DFT results

According to r2SCAN, NiPd2Te2 in Ibam has a total spin moment of 0.00 μB/formula unit. At the r2SCAN level, NiIr2Ge6 in P4/mbm shows a magnetic moment of 0.00 μB per formula unit. According to BLYP, Mn2GeSiAs4 in I-4 (remark: not the ground state) has a total spin moment of 9.41 μB/formula unit. At the PBEsol level, CrMnSi in P3m1 (remark: the magnetic order is undecided) shows a total magnetic moment of 0.4 μB per formula unit. At the r2SCAN+rVV10 level, TiBeAs in P4/nmm shows a magnetic moment of 0.00 μB per formula unit. At the r2SCAN0 level, 6H-B phase of Ba3NiSb2O9 (remark: in its own antiferromagnetic order) shows a total spin moment of 0.00 μB per formula unit. According to r2SCAN, Fe3GaSi2 in P4/mmm has a net moment of 0.00 μB/formula unit. According to LDA, Li2IrWO6 in R-3 (remark: another spin order may be lower) has a magnetic moment of 0.83 μB/formula unit. At the r2SCAN level, La2MgAl3 in P63/mmc shows a magnetic moment of 0.00 μB/formula unit. At the r2SCAN level, WNi in P21/m shows a net moment of 0.00 μB/formula unit. According to WC, MnPtTe4 in P2/m (remark: another spin order may be lower) has a total spin moment of 2.67 μB per formula unit. According to r2SCAN, ScGe in Cmcm has a magnetic moment of 0.00 μB per formula unit. At the r2SCAN level, Na3AgU2S6 in C2/m shows a net moment of 4.00 μB per formula unit. At the r2SCAN+rVV10 level, LaNi4Ga in Cmmm shows a total spin moment of 0.00 μB per formula unit. At the r2SCAN level, TiTaN in P31m shows a total spin moment of 0.00 μB per formula unit. According to r2SCAN+U, Cr2Si4O11 in R3 has a magnetic moment of 0.00 μB/formula unit.